First-principles data

compound & symmetry & method & result \\
\hline
LaAu2Zn6 & P4/mmm & DFT-r2SCAN & D(EF) with spin-orbit interaction 0.32 per eV per atom \\
Ba2Pt4AgGe3 & P-4m2 & DFT-r2SCAN & D(EF) with spin-orbit interaction 0.53 per eV per atom \\
tetragonal Zr2Pd2CuAuIn2 & P-4m2, No. 115 & DFT-r2SCAN & D(EF) with spin-orbit interaction 0.39 per eV per atom \\
tetragonal HfCo4Al8 & I4/mmm, No. 139 & DFT-r2SCAN & D(EF) with spin-orbit interaction 0.50 per eV per atom; binding energy per atom relative to free atoms (SOC included) 4.54 eV atom⁻¹ \\
Na3Hg2 & P42/mnm & DFT-r2SCAN & D(EF) with spin-orbit interaction 0.34 per eV per atom \\
monoclinic CoRh2Pt6 & C2/m, No. 12 & DFT-r2SCAN & D(EF) with spin-orbit interaction 1.00 per eV per atom; binding energy per atom relative to free atoms (SOC included) 5.16 eV atom⁻¹ \\
tetragonal LaRhIr2B & P4/mmm, No. 123 & DFT-r2SCAN & D(EF) with spin-orbit interaction 0.70 per eV per atom; binding energy per atom relative to free atoms (SOC included) 6.20 eV atom⁻¹ \\
rhombohedral Hf2Fe3Ir & R-3m, No. 166 & DFT-r2SCAN & D(EF) with spin-orbit interaction 0.57 per eV per atom; binding energy per atom relative to free atoms (SOC included) 5.86 eV atom⁻¹ \\
Am6VO12 & R-3 & DFT-r2SCAN & D(EF) with spin-orbit interaction 0.61 per eV per atom \\
tetragonal Sr2Au3Ga4Sn & P-4m2, No. 115 & DFT-r2SCAN & D(EF) with spin-orbit interaction 0.36 per eV per atom \\
monoclinic Fe3NiPt6 & P21/m, No. 11 & DFT-r2SCAN & D(EF) with spin-orbit interaction 0.59 per eV per atom; binding energy per atom relative to free atoms (SOC included) 5.16 eV atom⁻¹ \\
orthorhombic BaCuCrTe3 & Cmcm, No. 63 & r2SCAN+rVV10 & D(EF) with spin-orbit interaction 0.17 per eV per atom \\
PbIrBr6 & C2/m & r2SCAN+rVV10 & D(EF) with spin-orbit interaction 0.45 per eV per atom \\
monoclinic Fe4Rh2Ir3 & C2/m, No. 12 & DFT-r2SCAN & D(EF) with spin-orbit interaction 0.64 per eV per atom; binding energy per atom relative to free atoms (SOC included) 5.47 eV atom⁻¹ \\
orthorhombic Ir2ZnB & Cmcm, No. 63 & DFT-r2SCAN & D(EF) with spin-orbit interaction 0.33 per eV per atom; binding energy per atom relative to free atoms (SOC included) 5.40 eV atom⁻¹ \\
orthorhombic Ti3CoIr2Ga2Al & Amm2, No. 38 & DFT-r2SCAN & D(EF) with spin-orbit interaction 0.32 per eV per atom \\
monoclinic UHf2S6 & C2/m, No. 12 & r2SCAN+rVV10 & D(EF) with spin-orbit interaction 0.29 per eV per atom \\
monoclinic Y2NiIr2 & C2/c, No. 15 & DFT-r2SCAN & D(EF) with spin-orbit interaction 0.65 per eV per atom; binding energy per atom relative to free atoms (SOC included) 5.77 eV atom⁻¹ \\
Y2Ni4AuGe3 & P-4m2 & DFT-r2SCAN & D(EF) with spin-orbit interaction 0.65 per eV per atom \\
rhombohedral Mg2Pd3Sn & R-3m, No. 166 & DFT-r2SCAN & D(EF) with spin-orbit interaction 0.20 per eV per atom \\
monoclinic RbNiNpSe3 & P21/m, No. 11 & r2SCAN+rVV10 & D(EF) with spin-orbit interaction 0.31 per eV per atom \\
Sc4Mg3Bi & C2/m & DFT-r2SCAN & D(EF) with spin-orbit interaction 0.78 per eV per atom \\
Ba2SnTe5 & Cm & r2SCAN+rVV10 & D(EF) with spin-orbit interaction 0.07 per eV per atom \\
trigonal Zr8Sn4CN3 & P-3m1, No. 164 & DFT-r2SCAN & D(EF) with spin-orbit interaction 0.38 per eV per atom \\
monoclinic Pb2AuNpO8 & C2/m, No. 12 & DFT-r2SCAN & D(EF) with spin-orbit interaction 0.17 per eV per atom \\
Pr2Zn5Pb & Cmcm & DFT-r2SCAN & D(EF) with spin-orbit interaction 0.42 per eV per atom \\
orthorhombic Hf4RhPd & Cmmm, No. 65 & DFT-r2SCAN & D(EF) with spin-orbit interaction 0.60 per eV per atom \\
NpNiSi3 & I4mm & DFT-r2SCAN & D(EF) with spin-orbit interaction 0.32 per eV per atom \\
orthorhombic Ba2Rh5Sn4 & Fmmm, No. 69 & DFT-r2SCAN & D(EF) with spin-orbit interaction 0.51 per eV per atom \\
monoclinic Sr3Mg2Sn4 & C2/m, No. 12 & DFT-r2SCAN & D(EF) with spin-orbit interaction 0.22 per eV per atom \\
FePdTe4 & P2/m & r2SCAN+rVV10 & D(EF) with spin-orbit interaction 0.59 per eV per atom \\
hexagonal La2Co2Te & P63/mmc, No. 194 & DFT-r2SCAN & D(EF) with spin-orbit interaction 0.38 per eV per atom \\